First-principles data

crystal; space group; theory; result
LiBaP; No. 63; DFT (LDA); "conventional cell volume (12 atoms) 290.2 Å³; volume per atom 24.18 Å³"
LiRh6SiP3; No. 187; DFT-r2SCAN; conventional cell volume (Z = 1) 149.9 Å³
Cu2Co3; No. 164; SevenNet-0 (machine-learned potential); "conventional cell volume (5 atoms) 63.67 Å³; volume per atom 12.73 Å³"
WNi4; No. 87; PET-OMat-S (machine-learned potential); conventional cell volume (Z = 2) 116.7 Å³
zinc-blende InSb; -; DFT-r2SCAN; "conventional cell volume 282.1 Å³; number of atoms in the cell 8"
ScAlN2; No. 166; r2SCAN+D3(BJ)-ATM; conventional cell volume (hexagonal axes, 12 atoms) 116.9 Å³
CaMgCu; P-62m; r2SCAN+D3(BJ)-ATM; conventional cell volume (Z = 3) 200.0 Å³
Th3Ni2RuAl3; No. 189; DFT-r2SCAN; "conventional cell volume 177.0 Å³; number of atoms in the cell 9"
K4TaNb3N8; P-4; DFT-r2SCAN; "conventional cell volume 293.2 Å³; number of formula units Z 1"
ZrTe2; No. 166; HSE06+D3(BJ); conventional cell volume (hexagonal axes, 9 atoms) 261.7 Å³
Mn4N3; No. 123; DFT-r2SCAN; conventional cell volume (7 atoms) 70.91 Å³
BiFeCr2O8; No. 12; r2SCAN+U; "conventional cell volume 260.2 Å³; number of atoms in the cell 24"
Cu2HgSnTe4; No. 40; SevenNet-l3i5 (machine-learned potential); "conventional cell volume 993.3 Å³; number of formula units Z 4"
Li2PdTe; P63/mmc; r2SCAN+rVV10; conventional cell volume (8 atoms) 147.6 Å³
β-white P; -; rVV10; "conventional cell volume 621.1 Å³; number of atoms in the cell 24"
Ti3Fe9Si4; No. 166; DFT-r2SCAN; "conventional cell volume (hexagonal axes, 48 atoms) 533.3 Å³; volume per atom 11.11 Å³"
Ag2CuPS4; No. 121; MACE-MPA-0 (machine-learned potential); "conventional cell volume 328.4 Å³; number of formula units Z 2"
SnSiGeC; No. 44; DFT-r2SCAN; "conventional cell volume 286.9 Å³; number of formula units Z 4"
BaP2TeO8; No. 5; DFT-r2SCAN; conventional cell volume (24 atoms) 340.3 Å³
Co2Mn(PO4)2; P21/c; r2SCAN+U; "conventional cell volume 332.3 Å³; number of formula units Z 2"
Ru2AuZn9; P4/mmm; DFT-r2SCAN; conventional cell volume (Z = 1) 166.9 Å³
SrN6; No. 11; PBEsol+D3; "conventional cell volume 196.6 Å³; number of atoms in the cell 14"
In3Te2Se2; No. 12; r2SCAN+rVV10; "conventional cell volume 388.8 Å³; number of atoms in the cell 14; volume per atom 27.77 Å³"
Lu5Ir2; No. 15; DFT-r2SCAN; "conventional cell volume 675.9 Å³; number of atoms in the cell 28"